Simulation summary

vertical Cu2WS4/BiITe heterostructure of monolayers by r²SCAN+rVV10 → interlayer binding energy 11.8 meV/Å^2, interlayer separation 3.36 Å, interface dipole potential step 0.0505 eV
MgVSiO4 (space group P4122) by r²SCAN+U → ρ 4.10 g/cm3, E_compound − E_competing phases 30 meV atom⁻¹
Cd4Pd2GaAl (space group No. 187) by DFT-HSE06 → calculated band gap 0.00 eV
YAl0.5Sc0.5O3/Na0.5Ag0.5SbO3 interface, (001) orientation, at the in-plane lattice constant of YAl0.5Sc0.5O3 by a dielectric-dependent hybrid with spin–orbit coupling → barrier height for holes going from YAl0.5Sc0.5O3 to Na0.5Ag0.5SbO3 -0.790 eV, calculated band gap E_g of YAl0.5Sc0.5O3 7.105 eV, calculated band gap E_g of Na0.5Ag0.5SbO3 1.707 eV